Computed values

compound; symmetry; case; theory; mean separation ⟨d⟩ between calcium and its 16 closest neighbors [Å]
SrCaMgGa7; Pmm2; 1 + 1 superlattice; r2SCAN meta-GGA; 3.397